Simulation summary

| Formula | Space group | Method | Result |
|---|---|---|---|
| C13H9NO2 | No. 4 | r2SCAN+rVV10 | electron mass (at 11° from the normal to the bc plane) 2.6 m_e; electron mass (along b) 5.0 m_e; electron mass (at 11° from c) 6.4 m_e |
| Mn4Ta2O9 | P-3c1 | r2SCAN+U | electron mass (in the ab plane) 1.3 m_e; electron mass (along c) 1.1 m_e |
| CsTl2InCl4 | P2/m | r2SCAN+rVV10 | electron mass (along [101]) 0.32 m_e; electron mass (along b) 0.34 m_e; electron mass (along [10−1]) 1.7 m_e |
| C24H12Br2F8N6O2 | No. 2 | r2SCAN+rVV10 | electron mass (at 18° from the normal to the ab plane) 15 m_e |
| GdIBr | No. 6 | r2SCAN+rVV10 | electron mass (along b) 0.43 m_e; electron mass (along [10−1]) 4.8 m_e |
| BiAgCsF6 | No. 1 | r²SCAN | electron mass (along [011]) 17 m_e |
| NASICON LiTi2P3O12 | - | r²SCAN | electron mass (in the ab plane) 16 m_e; electron mass (along c) 11 m_e |
| C6H8BaN6O8 | No. 2 | r2SCAN+rVV10 | electron mass (along [1−10]) 3.3 m_e; electron mass (at 10° from [110]) 7.7 m_e |
| C2H6CsF2Ga | No. 15 | r2SCAN+rVV10 | electron mass (at 27° from the normal to the ab plane) 0.49 m_e; electron mass (along b) 0.59 m_e; electron mass (at 8° from [10−1]) 0.62 m_e |
| Mn3Mg2O8 | No. 31 | r2SCAN+U | electron mass (along a) 1.2 m_e; electron mass (along c) 2.5 m_e; electron mass (along b) 4.3 m_e |
| Rb2N3I | No. 127 | r2SCAN+rVV10 | electron mass (in the ab plane) 0.55 m_e; electron mass (along c) 2.8 m_e |
| C7H14Ag2N4S2 | No. 2 | r2SCAN+rVV10 | electron mass (at 16° from b) 3.1 m_e; electron mass (at 16° from the normal to the bc plane) 4.3 m_e |